Computed values

* Li2Ag2Au2InAl (space group P-4m2, tetragonal): r²SCAN free-carrier plasma frequency 7.59 eV, rms electron group velocity at E_F 12.0 ×10⁵ m/s, figure of merit ρ_0λ 10.5 ×10⁻¹⁶ Ω m², minimum plasma frequency 7.38 eV, maximum Drude plasma frequency 7.70 eV, product of bulk resistivity and mean free path (ρ_0λ) along the optimal axis 10.1 ×10⁻¹⁶ Ω m²
* Sc4Rh2AuIn (space group R-3m, rhombohedral): r²SCAN free-carrier plasma frequency 4.89 eV, rms electron group velocity at E_F 5.13 ×10⁵ m/s, figure of merit ρ_0λ 11.1 ×10⁻¹⁶ Ω m², minimum plasma frequency 4.56 eV, maximum Drude plasma frequency 5.04 eV, product of bulk resistivity and mean free path (ρ_0λ) along the optimal axis 10.4 ×10⁻¹⁶ Ω m²
* Tl5Sn3Br12 (space group P-62m, hexagonal): r²SCAN+rVV10 free-carrier plasma frequency 0.62 eV, rms electron group velocity at E_F 1.24 ×10⁵ m/s, figure of merit ρ_0λ 170 ×10⁻¹⁶ Ω m², minimum plasma frequency 0.43 eV, maximum Drude plasma frequency 0.89 eV, product of bulk resistivity and mean free path (ρ_0λ) along the optimal axis 93.4 ×10⁻¹⁶ Ω m²
* MnCo3C (space group Pm-3m, cubic): r²SCAN free-carrier plasma frequency 3.58 eV, rms electron group velocity at E_F 3.44 ×10⁵ m/s, figure of merit ρ_0λ 14.0 ×10⁻¹⁶ Ω m², degree of spin polarization of the current 74 %
* TiTaNbW (space group F-43m): r²SCAN free-carrier plasma frequency 5.29 eV, rms electron group velocity at E_F 4.11 ×10⁵ m/s, figure of merit ρ_0λ 7.97 ×10⁻¹⁶ Ω m²
* SrCoGa6 (space group P4/mmm, tetragonal): r²SCAN free-carrier plasma frequency 4.85 eV, rms electron group velocity at E_F 6.49 ×10⁵ m/s, figure of merit ρ_0λ 14.3 ×10⁻¹⁶ Ω m², minimum plasma frequency 3.93 eV, maximum Drude plasma frequency 5.26 eV, product of bulk resistivity and mean free path (ρ_0λ) along the optimal axis 12.2 ×10⁻¹⁶ Ω m²
* La2MgCBi (space group P4/mmm, tetragonal): r²SCAN+rVV10 free-carrier plasma frequency 3.44 eV, rms electron group velocity at E_F 5.60 ×10⁵ m/s, figure of merit ρ_0λ 23.6 ×10⁻¹⁶ Ω m², minimum plasma frequency 3.10 eV, maximum Drude plasma frequency 4.04 eV, product of bulk resistivity and mean free path (ρ_0λ) along the optimal axis 18.3 ×10⁻¹⁶ Ω m²
* Ca3Al4Si2 (space group C2/m, monoclinic): r²SCAN free-carrier plasma frequency 3.00 eV, rms electron group velocity at E_F 5.08 ×10⁵ m/s, figure of merit ρ_0λ 29.4 ×10⁻¹⁶ Ω m², minimum plasma frequency 2.70 eV, maximum Drude plasma frequency 3.33 eV, product of bulk resistivity and mean free path (ρ_0λ) along the optimal axis 23.5 ×10⁻¹⁶ Ω m²
* La3YAu4 (space group P4/mmm, tetragonal): r²SCAN free-carrier plasma frequency 4.89 eV, rms electron group velocity at E_F 5.77 ×10⁵ m/s, figure of merit ρ_0λ 12.6 ×10⁻¹⁶ Ω m², minimum plasma frequency 4.13 eV, maximum Drude plasma frequency 5.22 eV, product of bulk resistivity and mean free path (ρ_0λ) along the optimal axis 11.0 ×10⁻¹⁶ Ω m²
* YAgIn2 (space group I4/mmm, tetragonal): r²SCAN free-carrier plasma frequency 4.71 eV, rms electron group velocity at E_F 8.18 ×10⁵ m/s, figure of merit ρ_0λ 18.8 ×10⁻¹⁶ Ω m², minimum plasma frequency 3.57 eV, maximum Drude plasma frequency 5.19 eV, product of bulk resistivity and mean free path (ρ_0λ) along the optimal axis 15.8 ×10⁻¹⁶ Ω m²
* LiBaCuAs2 (space group I-4m2, tetragonal): r²SCAN free-carrier plasma frequency 1.36 eV, rms electron group velocity at E_F 3.67 ×10⁵ m/s, figure of merit ρ_0λ 102 ×10⁻¹⁶ Ω m², minimum plasma frequency 1.26 eV, maximum Drude plasma frequency 1.53 eV, product of bulk resistivity and mean free path (ρ_0λ) along the optimal axis 79.0 ×10⁻¹⁶ Ω m²
* La2PdCu2 (space group C2/m, monoclinic): r²SCAN free-carrier plasma frequency 2.84 eV, rms electron group velocity at E_F 3.47 ×10⁵ m/s, figure of merit ρ_0λ 22.7 ×10⁻¹⁶ Ω m², minimum plasma frequency 2.44 eV, maximum Drude plasma frequency 3.31 eV, product of bulk resistivity and mean free path (ρ_0λ) along the optimal axis 17.0 ×10⁻¹⁶ Ω m²
* InSn5Te6 (space group C2/m, monoclinic): r²SCAN+rVV10 free-carrier plasma frequency 2.99 eV, rms electron group velocity at E_F 5.88 ×10⁵ m/s, figure of merit ρ_0λ 35.2 ×10⁻¹⁶ Ω m², minimum plasma frequency 2.83 eV, maximum Drude plasma frequency 3.17 eV, product of bulk resistivity and mean free path (ρ_0λ) along the optimal axis 31.3 ×10⁻¹⁶ Ω m²
* Y3Pd8Au (space group R3m, rhombohedral): r²SCAN free-carrier plasma frequency 3.14 eV, rms electron group velocity at E_F 3.68 ×10⁵ m/s, figure of merit ρ_0λ 19.3 ×10⁻¹⁶ Ω m², minimum plasma frequency 2.83 eV, maximum Drude plasma frequency 3.29 eV, product of bulk resistivity and mean free path (ρ_0λ) along the optimal axis 18.0 ×10⁻¹⁶ Ω m²
* CaInSb (space group I4/mmm): r²SCAN+rVV10 free-carrier plasma frequency 3.59 eV, rms electron group velocity at E_F 4.59 ×10⁵ m/s, figure of merit ρ_0λ 19.2 ×10⁻¹⁶ Ω m², minimum plasma frequency 2.96 eV, maximum Drude plasma frequency 3.87 eV, product of bulk resistivity and mean free path (ρ_0λ) along the optimal axis 17.1 ×10⁻¹⁶ Ω m²
* InNbSeS (space group P3m1, trigonal): r²SCAN free-carrier plasma frequency 3.18 eV, rms electron group velocity at E_F 4.62 ×10⁵ m/s, figure of merit ρ_0λ 25.4 ×10⁻¹⁶ Ω m², minimum plasma frequency 2.59 eV, maximum Drude plasma frequency 3.44 eV, product of bulk resistivity and mean free path (ρ_0λ) along the optimal axis 22.0 ×10⁻¹⁶ Ω m²